Calculated properties

PBEsol gives Si: silicon with 5 H added, structure d59152 an energy from the start of 0.06 eV.